VMn7Ba16O32 (space group C2/m) by r²SCAN+U => magnetic moment 0.00 μB per formula unit
Ga2Cu2TeS3 (space group C2) by HSE06 => net magnetic moment 0.00 μB per formula unit
Al3NiFe2 (space group Pmmm) by r2SCAN => total magnetic moment per formula unit 0.00 Bohr magnetons
MoCeBa2S6 (space group P4/mmm) by WC (remark: another spin order may be lower) => magnetic moment 1.25 μB per formula unit
NiPtAg3Fe5 (space group Pmm2) by PBEsol (remark: another spin order may be lower) => magnetic moment 14.96 μB/formula unit
CuCo6 (space group R-3m) by PBEsol (remark: another spin order may be lower) => total magnetic moment per formula unit 9.52 μB
KBa3Zn3Al2Si18 (space group P23) by r2SCAN => net magnetic moment 0.00 μB/formula unit
SrGe2V2O8 (space group P-3c1) by r2SCAN (remark: another spin order may be lower) => magnetic moment per formula unit 4.00 μB